Computed values

| crystal | symmetry | functional | unit cell volume [Å³] | number of formula units Z |
|---|---|---|---|---|
| AgPdBa<sub>4</sub> | No. 15 | r2SCAN+rVV10 | 1127 | 4 |